Ge4SeS3 (space group R3m) by MACE-MPA-0 (machine-learned potential) => unit cell volume (hexagonal axes) 522.9 Å³, number of formula units Z 3
MoLuC2 (space group P63/mmc) by DFT-PBEsol => unit cell volume 92.56 Å³, number of formula units Z 2
AlB2-type Ga2Ba by r²SCAN+SOC => unit cell volume 86.44 Å³, number of atoms in the cell 3
InMo2B2 (space group I-4m2) by DFT (r2SCAN) => unit cell volume 264.2 Å³, number of atoms in the cell 20